## Ni4InSn2Sb in Pmm2
PBEsol+DMFT results
Sommerfeld coefficient γ: 11.760 mJ/(mol K²)

## InGeTe2 in R-3m
r²SCAN+rVV10 results
hull distance: 91 meV atom⁻¹
cohesive energy Ec: 3.12 eV/atom
DOS(EF): 0.38 per eV per atom
unenhanced Sommerfeld coefficient γ: 3.60 mJ/(mol K²)
theoretical density: 6.60 g cm⁻³
formation energy E_f calculated with spin–orbit coupling (SOC): -0.188 eV/atom